First-principles data

compound; space group; functional; remark; result
weberite-type Dy3TaO7; No. 20; r2SCAN meta-GGA; signs depend on the cell's orientation; "ionic part of the EO coefficient r41 0.66 pm/V; ionic part of the EO coefficient r63 -0.51 pm/V; ionic part of the EO coefficient r52 0.03 pm/V"
rhombohedral magnesium sulfide; No. 160; r2SCAN meta-GGA; signs depend on the cell's orientation; "ionic part of the EO coefficient r33 -1.09 pm/V; ionic part of the EO coefficient r13 0.45 pm/V; ionic part of the EO coefficient r51 0.41 pm/V; ionic part of the EO coefficient r22 0.29 pm/V"
cubic lithium zinc nitride; No. 216; r2SCAN meta-GGA; signs depend on the cell's orientation; ionic part of the EO coefficient r41 2.65 pm/V
orthorhombic titanium tin oxide (Ti2Sn3O10); No. 35; r2SCAN meta-GGA; signs depend on the cell's orientation; "ionic part of the EO coefficient r42 4.92 pm/V; ionic part of the EO coefficient r51 -1.04 pm/V; ionic part of the EO coefficient r23 -0.94 pm/V; ionic part of the EO coefficient r13 0.34 pm/V; ionic part of the EO coefficient r33 -0.31 pm/V"
monoclinic CaAl2SiO6; No. 9; r2SCAN meta-GGA; signs depend on the cell's orientation; "ionic part of the EO coefficient r11 -1.14 pm/V; ionic part of the EO coefficient r13 -0.29 pm/V; ionic part of the EO coefficient r51 -0.17 pm/V; ionic part of the EO coefficient r62 0.24 pm/V; ionic part of the EO coefficient r23 0.17 pm/V; ionic part of the EO coefficient r31 -0.25 pm/V"
Ag3VSe4; P-43m; r²SCAN and r²SCAN+rVV10; signs depend on the cell's orientation; ionic part of the EO coefficient r41 -0.09 pm/V
hexagonal Ca3C3Se; No. 187; r2SCAN meta-GGA; signs depend on the cell's orientation; ionic part of the EO coefficient r22 0.25 pm/V
WN2; P6422; r2SCAN meta-GGA; signs depend on the cell's orientation; ionic part of the EO coefficient r41 -0.60 pm/V
cubic IrSbTe; No. 198; r2SCAN meta-GGA; signs depend on the cell's orientation; ionic part of the EO coefficient r41 0.01 pm/V